Calculated properties

amorphous Si-O (7 at.% O, balance Si, 2.329 g/cc); r2SCAN+rVV10 (remark: a learned potential made the glass); vibrational entropy (300 K): 2.43 k_B per atom; vibrational zero-point energy: 62.4 meV per atom
amorphous Si<sub>21.2</sub>O<sub>57.9</sub>Ca<sub>6.7</sub>Mg<sub>3.6</sub>Na<sub>8.1</sub>Li<sub>2.4</sub>; r2SCAN+rVV10 (remark: a learned potential made the glass); vibrational entropy (300 K): 2.07 k_B per atom; vibrational zero-point energy: 86.9 meV per atom
amorphous silicon boron aluminum oxide (Si<sub>0.5</sub>B<sub>0.45</sub>Al<sub>0.05</sub>O<sub>1.75</sub>); r2SCAN+rVV10 (remark: a learned potential made the glass; the cells have voids); vibrational entropy (300 K): 1.66 k_B per atom; vibrational zero-point energy: 115 meV per atom
amorphous Ta42Hf30Sr15Zr13 oxide; r2SCAN+rVV10 (remark: a learned potential made the glass); vibrational entropy (300 K): 2.53 k_B per atom; vibrational zero-point energy: 67.9 meV per atom
amorphous Si-N-O (38 at.% N and 10 at.% O, balance Si, 2.454 g/cc); r2SCAN+rVV10 (remark: a learned potential made the glass); vibrational entropy (300 K): 1.55 k_B per atom; vibrational zero-point energy: 96.5 meV per atom
amorphous Se-Ge-Si-Te (17 at.% Ge, 14 at.% Si and 12 at.% Te, balance Se); r2SCAN+rVV10 (remark: a learned potential made the glass); vibrational entropy (300 K): 4.68 k_B per atom; vibrational zero-point energy: 31.9 meV per atom
amorphous W-N (38 at.% N, balance W); r2SCAN meta-GGA (remark: a learned potential made the glass); vibrational entropy (300 K): 3.15 k_B per atom; vibrational zero-point energy: 54.9 meV per atom
amorphous Se-Te-Ge-Sb (29 at.% Te, 27 at.% Ge and 10 at.% Sb, balance Se); r2SCAN+rVV10 (remark: a learned potential made the glass); vibrational entropy (300 K): 5.32 k_B per atom; vibrational zero-point energy: 23.2 meV per atom
amorphous Te-Ge-Se (23 at.% Ge and 11 at.% Se, balance Te); r2SCAN+rVV10 (remark: a learned potential made the glass); vibrational entropy (300 K): 5.68 k_B per atom; vibrational zero-point energy: 20.7 meV per atom
amorphous Hf<sub>31</sub>Zr<sub>3.1</sub>O<sub>61.3</sub>N<sub>4.6</sub>; r2SCAN+rVV10 (remark: a learned potential made the glass); vibrational entropy (300 K): 2.44 k_B per atom; vibrational zero-point energy: 67.6 meV per atom
amorphous Al28Si27K25B20 oxide; r2SCAN+rVV10 (remark: a learned potential made the glass); vibrational entropy (300 K): 2.10 k_B per atom; vibrational zero-point energy: 94.9 meV per atom
amorphous Te-Ag-Sb-Ge (25 at.% Ag, 14 at.% Sb and 9 at.% Ge, balance Te); r2SCAN+rVV10 (remark: a learned potential made the glass); vibrational entropy (300 K): 6.00 k_B per atom; vibrational zero-point energy: 17.4 meV per atom
amorphous zirconium lanthanum silicon hafnium oxide (Zr<sub>0.44</sub>La<sub>0.22</sub>Si<sub>0.2</sub>Hf<sub>0.14</sub>O<sub>1.89</sub>); r2SCAN+rVV10 (remark: a learned potential made the glass); vibrational entropy (300 K): 2.35 k_B per atom; vibrational zero-point energy: 71.8 meV per atom
amorphous IGTO (In:Sn:Ga = 53:34:13); r2SCAN+rVV10 (remark: a learned potential made the glass); vibrational entropy (300 K): 2.55 k_B per atom; vibrational zero-point energy: 64.7 meV per atom
amorphous silicon yttrium aluminum oxide (Si<sub>0.48</sub>Y<sub>0.36</sub>Al<sub>0.16</sub>O<sub>1.74</sub>); r2SCAN+rVV10 (remark: a learned potential made the glass); vibrational entropy (300 K): 1.95 k_B per atom; vibrational zero-point energy: 87.9 meV per atom
amorphous SiC<sub>0.356</sub>N<sub>0.867</sub> (2.666 g/cc); r2SCAN+rVV10 (remark: a learned potential made the glass); vibrational entropy (300 K): 1.29 k_B per atom; vibrational zero-point energy: 103 meV per atom
amorphous Te-Ga-Se-Ge (30 at.% Ga, 16 at.% Se and 10 at.% Ge, balance Te); r2SCAN+rVV10 (remark: a learned potential made the glass); vibrational entropy (300 K): 5.14 k_B per atom; vibrational zero-point energy: 23.7 meV per atom
amorphous Si65La35 oxynitride with 55% N; r2SCAN+rVV10 (remark: a learned potential made the glass); vibrational entropy (300 K): 1.98 k_B per atom; vibrational zero-point energy: 89.6 meV per atom
amorphous zirconium titanium barium oxide (Zr<sub>0.5</sub>Ti<sub>0.4</sub>Ba<sub>0.1</sub>O<sub>1.9</sub>); r2SCAN+rVV10 (remark: a learned potential made the glass); vibrational entropy (300 K): 2.30 k_B per atom; vibrational zero-point energy: 69.2 meV per atom
amorphous Se-Sb-Ge (26 at.% Sb and 20 at.% Ge, balance Se); r2SCAN+rVV10 (remark: a learned potential made the glass); vibrational entropy (300 K): 5.15 k_B per atom; vibrational zero-point energy: 24.1 meV per atom
amorphous SiN<sub>0.538</sub> (2.564 g/cc); r2SCAN+rVV10 (remark: a learned potential made the glass); vibrational entropy (300 K): 1.72 k_B per atom; vibrational zero-point energy: 87.6 meV per atom
amorphous Se-As-Ge (35 at.% As and 15 at.% Ge, balance Se); r2SCAN+rVV10 (remark: a learned potential made the glass); vibrational entropy (300 K): 4.79 k_B per atom; vibrational zero-point energy: 28.0 meV per atom
amorphous silicon calcium oxide (Si<sub>0.6</sub>Ca<sub>0.4</sub>O<sub>1.6</sub>); r2SCAN+rVV10 (remark: a learned potential made the glass); vibrational entropy (300 K): 2.00 k_B per atom; vibrational zero-point energy: 89.1 meV per atom
amorphous Co-B-Si (12 at.% B and 6 at.% Si, balance Co); r2SCAN meta-GGA (remark: a learned potential made the glass); vibrational entropy (300 K): 3.22 k_B per atom; vibrational zero-point energy: 44.4 meV per atom
amorphous Si<sub>26.7</sub>Sr<sub>8.6</sub>Al<sub>5.8</sub>O<sub>35.3</sub>N<sub>23.6</sub>; r2SCAN+rVV10 (remark: a learned potential made the glass); vibrational entropy (300 K): 1.78 k_B per atom; vibrational zero-point energy: 95.9 meV per atom
amorphous As23Sb23Se54; r2SCAN+rVV10 (remark: a learned potential made the glass); vibrational entropy (300 K): 5.23 k_B per atom; vibrational zero-point energy: 23.8 meV per atom
amorphous Zr54Nb46; r2SCAN meta-GGA (remark: a learned potential made the glass; some cells are partly ordered); vibrational entropy (300 K): 4.65 k_B per atom; vibrational zero-point energy: 25.1 meV per atom
amorphous Se-As-Ge (33 at.% As and 32 at.% Ge, balance Se); r2SCAN+rVV10 (remark: a learned potential made the glass); vibrational entropy (300 K): 4.64 k_B per atom; vibrational zero-point energy: 28.1 meV per atom
amorphous Sn60In40 oxide; r2SCAN+rVV10 (remark: a learned potential made the glass); vibrational entropy (300 K): 2.49 k_B per atom; vibrational zero-point energy: 65.8 meV per atom
amorphous Ni-Ti-Nb-Zr (25 at.% Ti, 9 at.% Nb and 7 at.% Zr, balance Ni); r2SCAN meta-GGA (remark: a learned potential made the glass); vibrational entropy (300 K): 3.84 k_B per atom; vibrational zero-point energy: 33.5 meV per atom
amorphous aluminum tantalum oxide (Al<sub>0.72</sub>Ta<sub>0.28</sub>O<sub>1.78</sub>); r2SCAN+rVV10 (remark: a learned potential made the glass); vibrational entropy (300 K): 1.90 k_B per atom; vibrational zero-point energy: 84.8 meV per atom
amorphous (Zr<sub>0.51</sub>Si<sub>0.35</sub>Hf<sub>0.14</sub>)O<sub>2</sub>; r2SCAN+rVV10 (remark: a learned potential made the glass); vibrational entropy (300 K): 2.09 k_B per atom; vibrational zero-point energy: 80.5 meV per atom